formula, space group, case, functional, remark, result
HPTeO5, P-1, -, r2SCAN, -, field gradient Vzz (H) 3.39 ×10²¹ V/m²; field gradient's asymmetry (H) 0.13; quadrupole coupling size (H) 0.234 MHz; highest NQR line (H) 0.184 MHz; field gradient Vzz (P) 1.18 ×10²¹ V/m²; field gradient's asymmetry (P) 0.47
FeV2Se4, Cm, -, r2SCAN, -, elastic constant (C44) 42.9 GPa; elastic constant (C55) 41.0 GPa; elastic constant (C66) 46.7 GPa; elastic constant (C15) 5.4 GPa; elastic constant (C25) 7.5 GPa; elastic constant (C35) 12.3 GPa
TaS2 (0001)/Ir2P (111) stack, -, -, r2SCAN+rVV10, -, work of separation 1.64 J/m²; shortest distance across 2.33 Å; contact potential 1.11 eV
SrPd3Si2, P6/mmm, -, r2SCAN, -, reflectance (450 nm) 43 %; reflectance (550 nm) 50 %; reflectance (633 nm) 51 %; reflectance (650 nm) 52 %
Sb4Te3Se3, Cm, electrons, r2SCAN+SOC, "The undoped crystal's own electrons and holes change the coefficient by 10 μV/K or more up to 10¹⁸ per cm³ at 300 K, up to 10¹⁹ at 600 K and up to 10¹⁹ at 900 K, and the second set's often at heavier doping and lower temperature too. Those values, of which some even have their sign reversed, hang on the gap, and on giving electrons and holes the same relaxation time. r2SCAN usually makes a gap too narrow. HSE06 gives these bands a gap of 0.06 eV", "highest power factor over relaxation time (with a coefficient of at least 100 microvolt per K, 300 K) 1.4 ×10¹⁰ W/(m K² s); highest power factor over relaxation time (with a coefficient of at least 100 microvolt per K, 600 K) 11 ×10¹⁰ W/(m K² s)"
LiNiCl4, P-1, -, r2SCAN+U+rVV10 shifted to the HSE06 gap, -, refractive index at long wavelengths 2.39; electronic permittivity 5.71; refractive index at 589 nm 2.33; birefringence at long wavelengths 0.691; birefringence at 589 nm 1.351; onset of direct absorption at 1 per μm 1.58 eV
Cu2SiSeS2, Imm2, "(010) facet, top layer Cu, then S", r2SCAN, -, outer atoms move out from slab middle (Cu) -0.59 Å
μ-Mo6Co7, -, -, r2SCAN, -, mean on site force constant (Mo) 148 N/m; mean on site force constant (Co) 173 N/m
RaP2, P21/c, -, r2SCAN+rVV10, -, energy above hull 0.0 meV/atom; cohesive energy 3.85 eV/atom; density 5.64 g/cm³; formation energy with spin-orbit coupling -0.927 eV/atom
Ag14Sn2Se9, P-1, -, r2SCAN, -, "electrons per atom (filled shells, Ag 4d) 9.8; band centre from the valence band top (filled shells, Ag 4d) -4.00 eV; electrons per atom (filled shells, Sn 5s) 1.8; band centre from the valence band top (filled shells, Sn 5s) -5.97 eV; electrons per atom (filled shells, Sn 5p) 1.9; electrons per atom (filled shells, Se 4p) 4.8"
Ta3Mo, P4/nmm, -, r2SCAN, -, colour CIELAB (L*) 77; colour CIELAB (a*) 0.00; colour CIELAB (b*) 1; colour CIELAB (C*) 1
Pb5STe4, C2/m, -, SevenNet-l3i5 (machine-learned potential), -, volume 34 Å³/atom